DFT results

Ca3Mg6SnGeSi3 [P6_3], (11-20) slab | r2SCAN | surface energy 0.88 J/m2
NH4N5 [Pcca] | r2SCAN+rVV10 | nearest neighbours (N–H) 1.03 Å | nearest neighbours (N–N) 1.31 Å
Mg4RhCu [I422] | r2SCAN | elastic constant (C11) 101 GPa | elastic constant (C12) 62.9 GPa | elastic constant (C13) 40.3 GPa | elastic constant (C33) 124 GPa | elastic constant (C44) 37.9 GPa | elastic constant (C66) 54.6 GPa
Sc2CrMn3 [P63/mmc] | r2SCAN | largest spin moment within a sphere 3.51 μB | best other order less best altermagnet -246 meV per magnetic atom